Simulation summary

PBEsol gives zinc-blende CdTe (F-43m) (-1% biaxial strain in the (001) plane) a lowest optical phonon frequency at Γ (imaginary shown as negative) of 142.7 1/cm.

LDA predicts that β-In$_2$S$_3$ ((001)-plane biaxial strain: -1.5%, cell clamped out of plane) has a hole effective mass (harmonic mean over directions) of 1.065 m_0, an E(ε) − E(0) of 4.492 meV per atom and a mean in-plane stress σ$_∥$ (positive = tensile) of -2.040 GPa.

r²SCAN gives U3B2N3 (Cmmm) (remark: the crystal is unstable) a −ΔE$_{rxn}$ with H2O(s) of 2.95 eV per molecule.

PBEsol gives AlGaPAs (No. 6) a G$_{VRH}$ of 44.97 GPa, a Young's modulus (Voigt–Reuss–Hill average) of 113.2 GPa, an energy relative to the composition-weighted average of Al$_2$PAs and Ga$_2$PAs in their Pmn21 forms of 4.083 meV per atom, a ν$_H$ of 0.258, an empirically estimated Vickers hardness of 6.790 GPa and a longitudinal wave velocity of the polycrystalline aggregate of 5.937 km/s.

PBEsol gives frankdicksonite (BaF$_2$) (-1.5% axial strain in the [110] direction) a lowest optical phonon frequency at Γ (imaginary shown as negative) of 180.6 1/cm, an average κ$_L$ at 300 K of 6.776 W/m·K and an orientation-averaged phonon thermal conductivity at 300 K for isotopically pure material of 6.793 W/m·K. In experiments on unstrained BaF2 (fluorite, Fm-3m), the thermal conductivity is 12 W/(m K) (300 K).

r²SCAN predicts that Ti$_2$PTe$_2$ (No. 166) has an atomic volume of 23.0 A^3/atom.

r²SCAN gives Cs$_2$LiTlF$_6$ (No. 164) an atomic volume of 19.0 A^3/atom.

r²SCAN predicts that YbBeO$_2$ (No. 122) has a formation energy per atom of -2.83 eV per atom.